Calculations on LiTiW3Si8N16 (space group P6_3/mmc) with r2SCAN meta-GGA yield a bulk modulus of 116 GPa.

Calculations on the lanthanum rhodium telluride La2RhTe (space group R-3m) with PET-OMat-S (machine-learned potential) yield a bulk modulus of 55 GPa.

With r2SCAN+rVV10, we obtain for the Ca-Mg-Cd-Bi compound CaMg3Cd2Bi4 (space group P2/m) a bulk modulus of 42 GPa.

With DFT-LDA, we obtain for the copper zinc indium selenide CuZnInSe3 (space group Cm) a bulk modulus of 69 GPa.

Calculations on the Ba-Sr-Pb-Sn compound Ba2SrPb2Sn4 (space group C2/m) with r2SCAN+rVV10 yield a bulk modulus of 38 GPa.

With r2SCAN+U, we obtain for the zirconium vanadium oxide ZrVO4 (space group C2/m) a bulk modulus of 144 GPa.

Calculations on CsVO2 (space group I-42d) with r2SCAN+U yield a bulk modulus of 57 GPa.

Calculations on YRu2B2 (space group Fddd) with r2SCAN meta-GGA yield a bulk modulus of 191 GPa.